Simulation summary

[PBEsol] NbSi in Cmcm: unit cell volume = 120.9 Å³, number of formula units Z = 4, volume per atom = 15.11 Å³
[r2SCAN+D4] MgHfTe2Br2 in P-3m1: unit cell volume = 178.7 Å³, number of formula units Z = 1
[r2SCAN] RbFeTi3O8 in Amm2: unit cell volume = 373.4 Å³, number of atoms in the cell = 26
[r2SCAN] CsRbBr2F2 in Cmcm: unit cell volume (24 atoms) = 695.1 Å³
[rev-vdW-DF2] SnZr2WS8 in P3m1: unit cell volume = 254.9 Å³, number of formula units Z = 1
[r2SCAN] MgB2C2 in Pnnm: unit cell volume = 91.60 Å³, number of atoms in the cell = 10
[PET-OMat-S (machine-learned potential)] ZrTi3O8 in C222: unit cell volume = 298.5 Å³, number of formula units Z = 2
[MACE-MPA-0 (machine-learned potential)] GaAlSb2 in P-4m2: unit cell volume = 119.4 Å³, number of atoms in the cell = 4
[MACE-MPA-0 (machine-learned potential)] Sr2PdPtAg2Ge4 in C222: unit cell volume = 422.6 Å³, number of atoms in the cell = 20
[r2SCAN+rVV10] Cs2Mn3S4 in Ibam: unit cell volume (36 atoms) = 927.4 Å³
[PBEsol] NaCl-type PuSb: unit cell volume (Z = 4) = 233.3 Å³
[r2SCAN-L] ordered CdS0.2Se0.8 in R3m: unit cell volume (hexagonal axes) = 855.2 Å³, number of atoms in the cell = 30
[PET-OMat-S+D3(BJ) (machine-learned potential)] ordered BaS0.5Te0.5 in P4/mmm: unit cell volume = 152.2 Å³, number of atoms in the cell = 4
[GFN1-xTB (tight binding)] GaAl3As4 in P-43m: unit cell volume = 178.0 Å³, number of atoms in the cell = 8
[r2SCAN] ZrGe2O6 in P-31m: unit cell volume (Z = 1) = 94.05 Å³
[PET-OMat-S (machine-learned potential)] InPb in Pm-3m: unit cell volume = 59.95 Å³, number of atoms in the cell = 2